Computed values

Within rev-vdW-DF2, SbSe [Imm2] is found to have a volume of the unit cell (Z = 4) of 231.3 Å³ and a volume per atom of 28.91 Å³. Within HSE06, trigonal TaSnAsO$_{6}$ [P312] is found to have a unit-cell volume of 105.8 Å³ and a number of formula units Z of 1. Within r²SCAN, orthorhombic RuLa$_{2}$Si$_{3}$ [Fmmm] is found to have a volume of the conventional unit cell (48 atoms) of 1046 Å³. Within PET-OMAD-S (machine-learned potential), trigonal selenium [P3$_{1}$21] (remark: doubtful: it relaxed to a cell whose proportions differ from the given one's by over 8%) is found to have a unit-cell volume (3 atoms) of 71.92 Å³ and a volume per atom of 23.97 Å³. tetragonal ZnCdMg$_{2}$Te$_{4}$ [P$\bar{4}$2m] was studied in r²SCAN, where its unit cell volume equals 262.3 Å³ and its number of formula units Z equals 1. Within PBE, Zn4Te3Se [Pm-3m] is found to have a volume of the unit cell of 183.4 Å³, a number of formula units Z of 1 and a volume per atom of 22.92 Å³. rhombohedral Ga$_{2}$Zn$_{2}$CaP$_{4}$ [R$\bar{3}$m] was studied in r²SCAN, where its unit-cell volume (hexagonal axes) equals 543.2 Å³ and its number of formula units Z equals 3. Within r²SCAN, Na5Ge2 [R-3m] is found to have a unit cell volume (hexagonal axes, 21 atoms) of 487.9 Å³ and a volume per atom of 23.23 Å³. Within AM05, tetragonal Ru$_{2}$Sc$_{3}$Al [P4/mmm] is found to have a cell volume V (Z = 1) of 101.9 Å³ and a volume per atom of 16.98 Å³. Within PBEsol, tetragonal ordered In$_{0.5}$Al$_{0.5}$P$_{0.5}$Sb$_{0.5}$ [P$\bar{4}$m2] is found to have a volume of the unit cell of 216.2 Å³ and a number of atoms in the cell of 8. Within r2SCANh, NaLi2BeAlS4 [Cc] is found to have a unit cell volume of 629.6 Å³ and a number of formula units Z of 4. Within PBEsol, cubic Hg$_{4}$Ce$_{3}$Sr [Im$\bar{3}$m] is found to have a unit-cell volume (16 atoms) of 434.5 Å³. Within HSE06, Cd2Zn3S3Se2 [R3m] is found to have a cell volume (hexagonal axes) of 701.6 Å³ and a number of atoms in the cell of 30. Within PBEsol, triclinic Th$_{2}$NAsO [P1] is found to have a cell volume of 387.7 Å³ and a number of formula units Z of 4. CoCu11 [C2/m] was studied in SevenNet-0 (machine-learned potential), where its cell volume equals 282.2 Å³ and its number of formula units Z equals 2. orthorhombic Pd$_{2}$As [Cmc2$_{1}$] was studied in PBEsol, where its cell volume V equals 363.1 Å³ and its number of formula units Z equals 8.